Calculated properties

Compound	Symmetry	Method	Result
KMg4Sb3	R-3m	DFT-PBE	unit cell volume (hexagonal axes, Z = 3) 746.6 Å³
tetragonal Ni5SnTe2	I4/mmm, No. 139	DFT-PBE	unit cell volume 286.6 Å³; number of atoms in the cell 16
SrInGe4N7	P63mc	DFT-r2SCAN	unit cell volume (26 atoms) 332.5 Å³
monoclinic InGaB2N3Sb	Cm, No. 8	HSEsol	unit cell volume (Z = 2) 255.9 Å³
trigonal PtCu2Te6	P-31m, No. 162	SevenNet-0 (machine-learned potential)	unit cell volume 219.4 Å³; number of formula units Z 1; volume per atom 24.38 Å³
ScGeS3	R-3	r2SCAN+rVV10	unit cell volume (hexagonal axes) 651.9 Å³; number of atoms in the cell 30
orthorhombic V12Fe3Ni	Pmmm, No. 47	DFT-r2SCAN	unit cell volume 199.8 Å³; number of atoms in the cell 16
orthorhombic TiW7	Cmmm, No. 65	DFT-r2SCAN	unit cell volume (Z = 2) 254.7 Å³
PtAg	Pm-3m	DFT-PBEsol	unit cell volume 31.57 Å³; number of formula units Z 1
tetragonal CoPd3	I4/mmm, No. 139	MACE-MPA-0 (machine-learned potential)	unit cell volume (8 atoms) 116.3 Å³; volume per atom 14.54 Å³
tetragonal ZrHfCN	P4/mmm, No. 123	DFT-PBEsol	unit cell volume (Z = 1) 48.06 Å³; volume per atom 12.02 Å³
BaCrHO2	Ama2	DFT-r2SCAN	unit cell volume 517.2 Å³; number of formula units Z 8
monoclinic Li2FeTiO4	Cm, No. 8	r2SCAN+U	unit cell volume (16 atoms) 147.5 Å³; volume per atom 9.220 Å³
MnZnGe	P4/nmm	DFT-r2SCAN	unit cell volume (Z = 2) 93.24 Å³
rhombohedral Hf3CN	R-3, No. 148	DFT-PBEsol	unit cell volume (hexagonal axes, Z = 6) 418.3 Å³
trigonal BaMnPtO6	P312, No. 149	DFT-r2SCAN	unit cell volume (Z = 1) 129.6 Å³
orthorhombic Ba2MgP2	Cmc21, No. 36	DFT-PBEsol	unit cell volume (20 atoms) 588.8 Å³
trigonal WMoAl10	P312, No. 149	DFT (LDA)	unit cell volume 177.7 Å³; number of formula units Z 1
tetragonal CaTcN2	I-42d, No. 122	DFT-r2SCAN	unit cell volume 217.3 Å³; number of atoms in the cell 16; volume per atom 13.58 Å³
rhombohedral InSbSe2	R-3m, No. 166	MACE-MPA-0 (machine-learned potential)	unit cell volume (hexagonal axes) 341.5 Å³; number of formula units Z 3; volume per atom 28.45 Å³
monoclinic HgZn5S4Te2	Cm, No. 8	Stillinger-Weber (force field)	unit cell volume 568.0 Å³; number of formula units Z 2; volume per atom 23.66 Å³
monoclinic Bi4O5S	P2/c, No. 13	r2SCAN+rVV10	unit cell volume (Z = 2) 345.2 Å³
rhombohedral B2AsSb	R3m, No. 160	DFT-PBEsol	unit cell volume (hexagonal axes, 12 atoms) 189.5 Å³
RbAlSbH	P3m1	GAM	unit cell volume 113.9 Å³; number of atoms in the cell 4; volume per atom 28.48 Å³
trigonal LiSr4Mg7ON7	P3m1, No. 156	DFT-r2SCAN	unit cell volume (20 atoms) 281.6 Å³
Sc3Cr3S7	R3	DFT-r2SCAN	unit cell volume (hexagonal axes) 719.5 Å³; number of formula units Z 3
trigonal TiVCS	P-3m1, No. 164	DFT-r2SCAN	unit cell volume 94.96 Å³; number of atoms in the cell 8; volume per atom 11.87 Å³
orthorhombic MoPt2	Immm, No. 71	DFT-PBEsol	unit cell volume (Z = 2) 89.17 Å³
hexagonal ZrCo6Ge4Si2	P-6m2, No. 187	DFT-PBEsol	unit cell volume (13 atoms) 161.2 Å³
monoclinic PbSnSSe	P21/m, No. 11	DFT-PBEsol	unit cell volume (Z = 2) 207.5 Å³
tetragonal FePt2	I41/amd, No. 141	DFT-PBEsol	unit cell volume 336.6 Å³; number of formula units Z 8
trigonal Zn2STe	P3m1, No. 156	DFT (LDA)	unit cell volume 185.9 Å³; number of atoms in the cell 8